Calculated properties

crystal  symmetry  expt.  functional  result
tetragonal La<sub>2</sub>CuMnO<sub>6</sub>  I4/m, No. 87  -  r2SCAN  crystallographic density D<sub>x</sub> 7.05 g/cm3; E<sub>coh</sub> 5.90 eV/atom; DOS at E<sub>F</sub> 0.08 per eV per atom
monoclinic Ac<sub>2</sub>NiVO<sub>6</sub>  C2/m, No. 12  -  r²SCAN+U  crystallographic density D<sub>x</sub> 8.82 g/cm3; signed distance to the hull of all other phases (positive above) -9 meV/atom
orthorhombic MoWC  Pmn2<sub>1</sub>, No. 31  -  PBEsol  crystallographic density D<sub>x</sub> 13.20 g/cm3; mean nearest-neighbour distance 2.096 Å; a-axis lattice constant 3.003 Å; b 5.218 Å; c-axis length 4.684 Å; mean bond length between the Mo site and its 3 nearest neighbours 2.101 Å
ZrTi3H4  Cmmm  -  r2SCAN  crystallographic density D<sub>x</sub> 4.62 g/cm3; E<sub>coh</sub> 4.05 eV/atom; DOS at E<sub>F</sub> 0.399 per eV per atom
tetragonal RaPdF<sub>4</sub>  P4<sub>2</sub>/mmc, No. 131  -  r²SCAN+rVV10  crystallographic density D<sub>x</sub> 5.29 g/cm3; signed distance to the hull of all other phases (positive above) 67 meV/atom; E<sub>coh</sub> 4.34 eV/atom
orthorhombic Lu<sub>2</sub>RhSn<sub>6</sub>  Cmmm, No. 65  -  r2SCAN  crystallographic density D<sub>x</sub> 8.99 g/cm3; signed distance to the hull of all other phases (positive above) 33 meV/atom; E<sub>coh</sub> 4.21 eV/atom; DOS at E<sub>F</sub> 0.40 per eV per atom
tetragonal Hg<sub>3</sub>F<sub>2</sub>  I4/mmm, No. 139  -  r²SCAN+D4  crystallographic density D<sub>x</sub> 9.88 g/cm3; signed distance to the hull of all other phases (positive above) 68 meV/atom
cubic PbMnO<sub>3</sub>  -  -  r²SCAN+rVV10  crystallographic density D<sub>x</sub> 9.28 g/cm3; signed distance to the hull of all other phases (positive above) 97 meV/atom; E<sub>coh</sub> 4.73 eV/atom
2H-WSeS  P6<sub>3</sub>mc, No. 186  -  optB86b-vdW  crystallographic density D<sub>x</sub> 8.48 g/cm3; signed distance to the hull of all other phases (positive above) 6 meV/atom
hexagonal TiCrGe  P-62m, No. 189  -  PBE  crystallographic density D<sub>x</sub> 6.53 g/cm3; signed distance to the hull of all other phases (positive above) 55 meV/atom; E<sub>coh</sub> 4.77 eV/atom; DOS at E<sub>F</sub> 0.73 per eV per atom
B2 NbRu  Pm-3m, No. 221  -  r2SCAN  crystallographic density D<sub>x</sub> 10.17 g/cm3; E<sub>coh</sub> 6.58 eV/atom; DOS at E<sub>F</sub> 1.26 per eV per atom
orthorhombic MgFe<sub>2</sub>O<sub>4</sub>  Cmcm, No. 63  MgFe2O4 (cubic, Fd-3m): density = 4.5 g/cm³  r²SCAN+U  crystallographic density D<sub>x</sub> 4.86 g/cm3; signed distance to the hull of all other phases (positive above) 97 meV/atom